Computed values

Crystal  Symmetry  Functional  max. plasma freq. [eV]  Ratio of the largest to the intermediate principal plasma frequency
Lu$_{7}$Ru$_{2}$Te$_{2}$  Imm2  r2SCAN+rVV10  1.88  1.1